compound; symmetry; theory; result
tritantalum pentanitride (Ta₃N₅); Imm2; LDA; "unit cell volume 179.0 Å³; number of formula units Z 2; volume per atom 11.19 Å³"
Si₃GeP₄SeO; P1; PBE; unit cell volume (10 atoms) 207.8 Å³
W₃Ta₈Mo; Immm; PBEsol; "unit cell volume 404.4 Å³; number of formula units Z 2; volume per atom 16.85 Å³"
hexagonal close-packed nickel; -; MEAM (force field); "unit cell volume 21.87 Å³; number of atoms in the cell 2"